HfNb2O6 (P4_2/mnm), (100) slab / DFT-r2SCAN / ΔE_ads of undissociated H2 at the r²SCAN level -0.23 eV